V2O3 in Immm / r2SCAN meta-GGA / cell volume: 97.37 Å³ / number of formula units Z: 2 / volume per atom: 9.737 Å³
C7 Ga3 Nb8 in #166 / r2SCAN meta-GGA / cell volume (hexagonal axes): 704.7 Å³ / number of formula units Z: 3 / volume per atom: 13.05 Å³
C1 Ga3 Ni9 in #123 / GGA-PBE / cell volume: 147.0 Å³ / number of formula units Z: 1
C3 Cr2 Hf2 in #160 / r2SCAN meta-GGA / cell volume (hexagonal axes): 240.3 Å³ / number of atoms in the cell: 21